DFT results

Mo2IrNi in Cmmm was studied in r²SCAN, where its unit-cell volume equals 111.7 Å³ and its number of formula units Z equals 2.